Calculations on shirokshinite (KNaMg2Si4O10F2) (at a temperature of 300 K) with r2SCAN meta-GGA yield a median speed of heat-carrying phonons along the lowest-κ direction of 2.0 km/s and a median lifetime of heat-carrying phonons along the direction of lowest thermal conductivity of 11 ps.
With HSE06 hybrid DFT, we obtain for BaAg3F12 [R-3c] a calculated energy gap for one spin direction of 3.98 eV.
Calculations on HfSn2S3Se3 [No. 146] with DFT-LDA (remark: doubtful: it includes the strain energy of another functional's geometry) yield a ΔEf of -0.71 eV/atom.
Calculations on Co3B2 [No. 127] with r2SCAN meta-GGA yield a bulk modulus K of 273 GPa.
With r2SCAN meta-GGA, we obtain for Hf2VCr3 [No. 166] a magnetization M of 0.00 μB/atom.
With r2SCAN meta-GGA, we obtain for La2AuAl3 [No. 194] an ε1 at 633 nm of -2.7 and an imaginary part of the dielectric function at 633 nm of 25.
With r²SCAN+rVV10 with HSE06 band edges, we obtain for a Lu2WO6 (101)/KI (100) heterostructure an Ev(Lu2WO6) - Ev(KI) of -1.54 eV and an Ec(Lu2WO6) - Ec(KI) of -1.51 eV.
In experiments on the interface of GaAs with ZnSe, the valence band offset is 1 eV (GaAs's edge is the higher, approximate). With HSE06 hybrid DFT, we obtain for a GaAs (110)/ZnSe (110) heterostructure an Ev(GaAs) - Ev(ZnSe) of 1.02 eV.
With r2SCAN meta-GGA, we obtain for BaSr2In4 [No. 71] a reflectivity for light of wavelength 450 nm of 50 %, a reflectivity for light of wavelength 550 nm of 55 %, a reflectivity for light of wavelength 633 nm of 59 % and a reflectivity for light of wavelength 650 nm of 59 %.
Calculations on Mg2HfZr3In6 [No. 107] (at a pressure of 1.5 GPa) with r2SCAN meta-GGA yield a min. optical phonon freq. at Γ (imag. as negative) of 51.15 cm⁻¹.
With r2SCAN meta-GGA, we obtain for Pd2PtSn [No. 216] an average atomic basin volume of palladium from Bader analysis of 15.6 Å³, an average atomic basin volume of platinum from Bader analysis of 18.7 Å³ and an average atomic basin volume of tin from Bader analysis of 15.0 Å³.
Calculations on Ga at the Be position in Be(H2PO2)2 [No. 92] with r²SCAN+rVV10 with HSE06 band edges yield an E_ZPL (hole capture, initial charge 0) of 4.50 eV, a reorganisation energy λ for hole capture by a centre of charge 0 of 2.07 eV, a mean energy of the phonons coupled to hole capture by a centre of charge 0 of 55 meV, a Huang–Rhys factor (lower bound) for hole capture in the 0 charge state of 37.5, a crossing-point barrier for nonradiative multiphonon hole capture by the center in charge state 0 of 0.71 eV and an Eem (radiative h⁺ capture, initial charge 0) of 2.43 eV.
With HSE06 hybrid DFT, we obtain for Cd6S2SeTe3 [No. 156] (+2% [0001] uniaxial strain) a mean strain normal to the load axis of -0.582 %.
Calculations on SrCaSn2TeS3 [Pm] with r²SCAN+rVV10 yield a V/N of 28.0 Å^3/atom.
With r2SCAN meta-GGA, we obtain for Y3MgAu3In2 [Amm2] an average atomic basin volume of yttrium from Bader analysis of 16.3 Å³, an average atomic basin volume of magnesium from Bader analysis of 7.0 Å³, an average atomic basin volume of gold from Bader analysis of 33.1 Å³ and an average atomic basin volume of indium from Bader analysis of 24.5 Å³.
Calculations on La4Bi3N2 [No. 12] with r²SCAN+rVV10 yield an interband part of Im ε(ω) at a photon energy of 0.5 eV of 14, an interband part of Im ε(ω) at a photon energy of 0.75 eV of 8.4, an interband part of Im ε(ω) at a photon energy of 1 eV of 7.8, an interband part of Im ε(ω) at a photon energy of 1.25 eV of 8.6, an interband part of Im ε(ω) at a photon energy of 1.5 eV of 6.9 and an interband part of Im ε(ω) at a photon energy of 2 eV of 7.4.
Calculations on Zr3Rh2PdZn2Al [No. 38] with r2SCAN meta-GGA yield a plasma frequency of 3.40 eV, an rms band velocity at the Fermi level of 3.12 ×10⁵ m/s, a figure of merit ρ0λ of 14.9 ×10⁻¹⁶ Ω m², a lowest free-carrier plasma energy of 2.81 eV, a max. plasma freq. of 4.31 eV and a ρ × λ (best axis) of 10.2 ×10⁻¹⁶ Ω m².
Calculations on LiZnBeAlS4 [No. 7] with r2SCAN meta-GGA yield a ρ_calc of 2.70 g/cm3, a ΔE vs. competing phases of 19 meV atom⁻¹ and a cohesive energy per atom of 4.04 eV/atom.
With EAM (force field), we obtain for Ni4AgCu [No. 38] (remark: without LO-TO splitting) a highest-frequency Γ mode without LO–TO splitting of 259 cm⁻¹.
With r2SCAN meta-GGA, we obtain for Sc2Pt4Al3 [No. 64] (remark: elastically unstable) a stiffness matrix element C11 of 287 GPa, a stiffness matrix element C12 of 82.6 GPa, a stiffness matrix element C13 of 129 GPa, a stiffness matrix element C22 of 224 GPa, a stiffness matrix element C23 of 150 GPa and a stiffness matrix element C33 of 221 GPa.
Calculations on a neutral Ag monovacancy (site 6 of 6) in BaAg10Zn2 [No. 2] (26-atom simulation cell) with MVS yield a near-Fermi-level density of states (DOS, window half-width ≈ 0.4 eV) of 0.334 states/eV per atom.
With HSE06 hybrid DFT, we obtain for Y at the Hf position in amorphous Hf16.67Si16.67O66.67 (remark: this method missed its lab check; a learned potential made the glass; only 3 of 6 sites gave a value) a site-to-site standard deviation of the vertical transition level (0 → -1) relative to the valence band maximum of 0.33 eV and a site-to-site standard deviation of the vertical transition level (-1 → 0) relative to the valence band maximum of 0.05 eV.
With r²SCAN shifted to the HSE06 gap, we obtain for KSn2(AsO4)3 [No. 167] a refractive index perpendicular to the c axis at 589 nm of 1.69 and a nc(589 nm) of 1.71.
With r²SCAN+rVV10, we obtain for Ti5Te4 (110) on a MoO3 (100) substrate a minimum atom–atom distance between film and substrate of 1.88 Å and an interface dipole of -2.68 eV.